* LaCo4Al [Cmmm]: DFT-PBEsol volume of the unit cell 172.9 Å³, number of atoms in the cell 12
* tetragonal RhTiZr2 [P4/mmm]: DFT (r2SCAN) volume of the unit cell (Z = 1) 75.25 Å³